* In2CuAgS4 [I-42m, #121]: N12 volume of the unit cell 356.1 Å³, number of atoms in the cell 16, volume per atom 22.26 Å³